| crystal | space group | system | functional | remark | result |
|---|---|---|---|---|---|
| ZrTi$_2$MoZn$_2$ | Cmmm | +1.5% uniaxial deformation along [001] | PBEsol | - | volume 16 Å³ per atom |
| Rh$_2$SiSb | P2$_1$/m | - | r2SCAN | - | theoretical band gap 0.0 eV |
| D022 VAl$_3$ | I4/mmm | electrons as charge carriers | r²SCAN + SOC | The undoped crystal's own electrons and holes change the coefficient by 10 μV/K or more up to 10²⁰ per cm³ at 300 K, up to 10²¹ at 600 K and up to 10²¹ at 900 K, and the second set's often at heavier doping and lower temperature too. Those values, of which some even have their sign reversed, hang on the overlap, and on giving electrons and holes the same relaxation time. HSE06 gives these bands no gap | highest power factor over relaxation time (300 K) 2.7 ×10¹⁰ W/(m K² s); highest power factor over relaxation time (600 K) 7.7 ×10¹⁰ W/(m K² s); highest power factor over relaxation time (900 K) 9.4 ×10¹⁰ W/(m K² s) |
| BaFe4O7 | P63/m | - | r²SCAN+U | - | mean Bader basin volume (Ba) 25.4 Å³; mean Bader basin volume (Fe) 8.3 Å³; mean Bader basin volume (O) 14.1 Å³ |
| Cd2V2O7 | P-1 | - | r²SCAN shifted to the HSE06 gap | - | onset of direct absorption at 1 per μm 4.20 eV; theoretical onset above band gap 0.04 eV; onset of direct absorption at 10 per μm 4.42 eV; direct absorption at 589 nm 0.00 per μm; efficiency of an ideal solar cell 0.5 μm thick by direct absorption 0.0 % |
| YMgScSe$_4$ | Imma | T/K = 300 | r²SCAN+rVV10 | - | lattice thermal conductivity (a) 5.5 W/(m K); lattice thermal conductivity (b) 5.8 W/(m K); lattice thermal conductivity (c) 5.6 W/(m K) |
| ScCoP | Pnma | - | r²SCAN + SOC | - | orbital moments (spins along a, Co) 0.030 μB |
| body-centered cubic SF$_6$ | - | - | MACE-MPA-0+D3(BJ) (machine-learned potential) | - | lowest optical phonon at the zone centre (negative if imaginary) 16.07 cm⁻¹ |